DFT results

AuAg (space group P4/nmm); r2SCAN; volume of the unit cell 70.48 Å³; number of formula units Z 2
NaAgAsCl6 (space group C2); optB88-vdW; unit cell volume (Z = 2) 456.7 Å³; volume per atom 25.37 Å³
K2Te (space group Fm-3m); SCAN; volume of the conventional unit cell (Z = 4) 544.3 Å³
TiAl3-type Pd3In (space group I4/mmm); PET-OMAD-S (machine-learned potential); conventional cell volume 125.2 Å³; number of formula units Z 2
Ba2CaSeO6 (space group Fm-3m); MS2; cell volume 554.0 Å³; number of atoms in the cell 40
Mg2Ni (space group Fddd); r2SCAN; conventional cell volume (Z = 16) 803.0 Å³
MgAsSe3 (space group R-3); PBEsol+D3; unit cell volume (hexagonal axes) 715.9 Å³; number of atoms in the cell 30; volume per atom 23.86 Å³
SrRuO3 (space group I4/mcm); PBEsol; unit-cell volume 237.6 Å³; number of atoms in the cell 20
Ti3O5 (space group C2/m); r2SCAN; cell volume V 341.1 Å³; number of formula units Z 4
CsWBr6 (space group R-3m); HSE06; volume of the unit cell (hexagonal axes) 902.8 Å³; number of atoms in the cell 24
Li3PdH3 (space group P4/mmm); PBEsol; volume of the unit cell (Z = 1) 64.12 Å³; volume per atom 9.160 Å³
Al4P3As (space group Amm2); GFN1-xTB (tight binding); conventional cell volume 342.9 Å³; number of formula units Z 2
BiOF (space group Pbcm); r2SCAN; volume of the unit cell (Z = 4) 176.9 Å³
TcAgF6 (space group R-3); PBEsol; cell volume (hexagonal axes) 348.7 Å³; number of atoms in the cell 24
MnPdAuAl (space group F-43m); r2SCAN; conventional cell volume (16 atoms) 245.0 Å³; volume per atom 15.31 Å³
HfTa2WO10 (space group P4mm); PBEsol; volume of the unit cell 200.6 Å³; number of formula units Z 1
half-Heusler YNiSb; r2SCAN; cell volume V (12 atoms) 253.1 Å³; volume per atom 21.09 Å³
ZrSn3O8 (space group Immm); MACE-MPA-0 (machine-learned potential); volume of the conventional unit cell (Z = 2) 307.8 Å³
RuRhPt4Al6 (space group I4/mmm); PET-OMat-S (machine-learned potential); cell volume V 344.5 Å³; number of formula units Z 2
AuCu3-type YTl3 (space group Pm-3m); r2SCAN; cell volume (Z = 1) 105.9 Å³
Na4RaP2 (space group R-3m); r2SCAN; cell volume V (hexagonal axes, 21 atoms) 552.0 Å³
SrPdZn (space group Pnma); SOGGA; cell volume (12 atoms) 256.1 Å³; volume per atom 21.34 Å³
Mn3ReN4 (space group P-43m); r2SCAN; unit cell volume (Z = 1) 96.24 Å³; volume per atom 12.03 Å³
Hf6C (space group P-31m); PET-OMAD-S (machine-learned potential); conventional cell volume 136.3 Å³; number of atoms in the cell 7; volume per atom 19.47 Å³
V3O7 (space group C2/c); r2SCAN+U; unit-cell volume 1469 Å³; number of formula units Z 12
Ce2Ni2In (space group P4/mbm); r2SCAN; unit cell volume (Z = 2) 203.2 Å³
L12 TaRh3 (space group Pm-3m); HISS; conventional cell volume (Z = 1) 56.48 Å³
full-Heusler MnNi2Sb; SevenNet-0 (machine-learned potential); unit cell volume 221.2 Å³; number of atoms in the cell 16; volume per atom 13.83 Å³
CsCl-type TiAl; PBEsol; conventional cell volume 31.45 Å³; number of formula units Z 1
Li2ScBS4 (space group I-4); PBEsol; cell volume V 298.1 Å³; number of atoms in the cell 16
Zn2NCl (space group R3m); PBE+D3; cell volume V (hexagonal axes, 12 atoms) 202.8 Å³
Mg2Cd2CaZnS6 (space group Cm); r2SCAN; cell volume (Z = 2) 582.9 Å³